Computed values

MoHfN<sub>2</sub> (P-6m2) was studied in PET-OMat-S (machine-learned potential), where its volume of the conventional unit cell (4 atoms) equals 42.99 Å³ and its volume per atom equals 10.75 Å³.

Within DFT-r2SCAN, HfTiN2 (R-3m) is found to have a volume of the conventional unit cell (hexagonal axes) of 127.4 Å³, a number of atoms in the cell of 12 and a volume per atom of 10.62 Å³.

AlGaSSe<sub>2</sub> (Cc) was studied in PBEsol+D3, where its volume of the conventional unit cell (Z = 4) equals 455.6 Å³.

NiPdFeCo (P2/m) was studied in EAM (force field), where its volume of the conventional unit cell equals 49.23 Å³ and its number of formula units Z equals 1.

trigonal selenium was studied in r2SCAN+D3(BJ), where its volume of the conventional unit cell (3 atoms) equals 79.81 Å³ and its volume per atom equals 26.60 Å³.

Within PBEsol+U, Ti<sub>4</sub>PbSrBa<sub>2</sub>O<sub>12</sub> (Cm) (remark: doubtful) is found to have a volume of the conventional unit cell of 499.5 Å³ and a number of formula units Z of 2.

Within DFT-r2SCAN, TiPdSi (Pnma) is found to have a volume of the conventional unit cell (12 atoms) of 176.4 Å³ and a volume per atom of 14.70 Å³.

Within r2SCAN+U, cubic Ni<sub>3</sub>B<sub>7</sub>O<sub>13</sub>I boracite is found to have a volume of the conventional unit cell of 1751 Å³ and a number of atoms in the cell of 192.

Within r2SCAN+rVV10, magnesium scandium selenide spinel is found to have a volume of the conventional unit cell of 1381 Å³ and a number of atoms in the cell of 56.

Within SevenNet-0 (machine-learned potential), Fe<sub>2</sub>RuOsP<sub>4</sub> (Pm) (remark: doubtful: it relaxed to a cell whose proportions differ from the given one's by over 8%) is found to have a volume of the conventional unit cell of 100.1 Å³ and a number of atoms in the cell of 8.

Within DFT-r2SCAN, RuMoY<sub>2</sub>B<sub>4</sub> (Pmn2<sub>1</sub>) is found to have a volume of the conventional unit cell (16 atoms) of 204.8 Å³.

Within PET-MAD-S 1.6 (machine-learned potential), Cd3ZnS3Te (R3m) is found to have a volume of the conventional unit cell (hexagonal axes) of 623.9 Å³ and a number of formula units Z of 3.